Computed values

barium tetrafluorostannate [Amm2] was studied in PBEsol, where its cell volume (Z = 2) equals 223.3 Å³ and its volume per atom equals 18.61 Å³.

Within r²SCAN, SnGeO4 [I41md] is found to have a unit cell volume (24 atoms) of 257.0 Å³ and a volume per atom of 10.71 Å³.

Cd$_4$RhCu [I422] was studied in PBEsol, where its unit-cell volume equals 219.9 Å³, its number of formula units Z equals 2 and its volume per atom equals 18.33 Å³.

Within PET-MAD-S 1.6 (machine-learned potential), Mg4As2O9 [P-3c1] is found to have a unit-cell volume of 293.1 Å³ and a number of atoms in the cell of 30.

Within r²SCAN, delafossite CuInO2 [R-3m] is found to have a cell volume (hexagonal axes, Z = 3) of 164.0 Å³.

MgMn2C [P63/mmc] was studied in r²SCAN, where its unit cell volume equals 102.6 Å³ and its number of formula units Z equals 2.

RbMgScCl6 [P312] was studied in r²SCAN, where its conventional cell volume (9 atoms) equals 268.9 Å³.

Hf$_2$GaGe$_3$ [R-3m] was studied in WC, where its unit cell volume (hexagonal axes) equals 320.0 Å³ and its number of formula units Z equals 3.

Within MACE-MPA-0 (machine-learned potential), KLiTaNbO$_6$ [R3] is found to have a conventional cell volume (hexagonal axes) of 395.7 Å³, a number of formula units Z of 3 and a volume per atom of 13.19 Å³.

Within r²SCAN, Mo3O5(OH) [P21/c] is found to have a volume of the unit cell of 405.6 Å³, a number of formula units Z of 4 and a volume per atom of 10.14 Å³.

Within PBE, InGa$_2$As$_2$Sb [P3m1] is found to have a unit-cell volume (6 atoms) of 167.2 Å³ and a volume per atom of 27.87 Å³.

ScInGaAlS$_6$ [R3] was studied in PBE, where its volume of the conventional unit cell (hexagonal axes) equals 602.3 Å³ and its number of atoms in the cell equals 30.

Within r²SCAN, MgZn$_2$S$_3$ [Cmc2$_1$] is found to have a unit cell volume of 492.3 Å³, a number of formula units Z of 4 and a volume per atom of 20.51 Å³.

Na2TiO2S [C2/c] was studied in r²SCAN, where its unit cell volume (24 atoms) equals 409.9 Å³.

Within HSE06, Sc$_2$Rh$_4$ZnAgB [I4mm] is found to have a cell volume V of 261.1 Å³, a number of formula units Z of 2 and a volume per atom of 14.50 Å³.

Within r²SCAN, La$_4$Pd$_3$Au$_5$ [Pm] is found to have a unit cell volume of 275.0 Å³, a number of atoms in the cell of 12 and a volume per atom of 22.92 Å³.